First-principles data

DFT (r2SCAN) run on AlCaGe [I41md, No. 109] finished: unit cell volume (Z = 4) = 270.6 Å³, volume per atom = 22.55 Å³
r2SCAN+rVV10 run on IrSbTe [Pca21, No. 29] finished: unit cell volume (12 atoms) = 265.2 Å³
rev-vdW-DF2 run on AlPSSi [P3m1, No. 156] finished: volume of the unit cell (4 atoms) = 85.02 Å³
MACE-MPA-0 (machine-learned potential) run on C3CoS6Ta6 [C2/m, No. 12] finished: volume of the unit cell (Z = 2) = 469.6 Å³, volume per atom = 14.68 Å³